Simulation summary

rhombohedral Y2MnAl3 (space group #166) was studied in r²SCAN, where its unit cell volume (hexagonal axes, Z = 3) equals 362.0 Å³.

Within r²SCAN, orthorhombic Sr2NiCu (space group #38) is found to have a unit cell volume (Z = 2) of 215.6 Å³.

Within GGA-PBE, Nd2Co4Ni3C3 (space group P6/mmm) is found to have a unit cell volume (24 atoms) of 283.9 Å³.

Within r²SCAN, rhombohedral Mg2In3 (space group #166) is found to have a unit cell volume (hexagonal axes) of 357.6 Å³ and a number of formula units Z of 3.

rhombohedral Ga6AsP5 (space group #146) was studied in r²SCAN, where its unit cell volume (hexagonal axes, 36 atoms) equals 742.3 Å³.

cubic Sc2V2O7 (space group #227) was studied in r2SCAN+U, where its unit cell volume (88 atoms) equals 910.8 Å³.

BaRh3Ge2 (space group P6/mmm) was studied in r²SCAN, where its unit cell volume (Z = 1) equals 109.7 Å³.

Within HSE, monoclinic CsTl2TaO4 (space group #8) is found to have a unit cell volume of 390.5 Å³, a number of formula units Z of 2 and a volume per atom of 24.41 Å³.

orthorhombic Pd3Pb2S2 (space group #59) was studied in r²SCAN, where its unit cell volume equals 293.0 Å³ and its number of formula units Z equals 2.

trigonal CoCuSn2 (space group #164) was studied in PET-OMat-S (machine-learned potential), where its unit cell volume equals 72.41 Å³ and its number of atoms in the cell equals 4.

orthorhombic Ru4Al3Si (space group #47) was studied in SCAN+rVV10, where its unit cell volume (8 atoms) equals 101.9 Å³.

Within r²SCAN, tetragonal Ni4PdAl3 (space group #123) is found to have a unit cell volume (8 atoms) of 95.67 Å³.